DFT results

Within DFT (r2SCAN), orthorhombic Ta<sub>6</sub>CrFe<sub>5</sub> in Cmmm is found to have a net magnetic moment of 0.34 μB per atom.
orthorhombic Li<sub>3</sub>ClI<sub>2</sub> in Imm2 (biaxial ε<sub>∥</sub> = +1.5%, (001) plane) was studied in DFT (r2SCAN), where its lowest optical phonon at the zone centre (negative if imaginary) equals 48.00 cm⁻¹, its mean electronic relative permittivity equals 2.893 and its long-wavelength refractive index (mean over directions) equals 1.701.
Within r2SCAN with HSE06 band edges, a N atom occupying a S lattice site in monoclinic KCu<sub>4</sub>AsS<sub>4</sub> in P2<sub>1</sub> (lattice site 2a (0.04 0.44 0.6), growth environment most favourable for its incorporation) is found to have a formation energy with Fermi level in mid gap of 2.35 eV.
Within hybrid DFT (HSE06), the Be-P pair (Be<sub>i</sub>–P<sub>N</sub>) in alpha-gallium nitride is found to have a binding energy (positive if they attract) (P_N(0) + Be_i(+2) → P_N–Be_i(+2)) of 0.07 eV.
Within DFT (r2SCAN), tetragonal Ca<sub>2</sub>Cu<sub>4</sub>AgGe<sub>3</sub> in P-4m2 is found to have a reflectance (450 nm) of 48 %, a reflectance (550 nm) of 56 %, a reflectance (633 nm) of 66 % and a reflectance (650 nm) of 66 %.
BiTiSbO6 in P312 was studied in r2SCAN shifted to the HSE06 gap, where its onset of direct absorption at 1 per μm equals 3.80 eV, its computed onset above band gap equals 0.67 eV, its onset of direct absorption at 10 per μm equals 4.07 eV, its direct absorption at 589 nm equals 0.00 per μm and its efficiency of an ideal solar cell 0.5 μm thick by direct absorption equals 1.3 %.
Ni13Ir3 in Amm2 was studied in DFT (r2SCAN), where its resistivity times mean free path along worst axis equals 10.8 ×10⁻¹⁶ Ω m² and its spin polarisation of current equals 14 %.
Within r2SCAN with HSE06 band edges, a N atom occupying an O lattice site in monoclinic ordered CaHf<sub>0.5</sub>Zr<sub>0.5</sub>O<sub>3</sub> in P2<sub>1</sub>/c (4e site at (0.14, 0.2, 0.44), most favorable growth conditions for the defect) (remark: further charges may be stable) is found to have a formation energy with Fermi level at valence band top (charge +3) of -2.88 eV, a formation energy with Fermi level at valence band top (charge 0) of 2.21 eV and a formation energy with Fermi level at valence band top (charge -1) of 4.47 eV.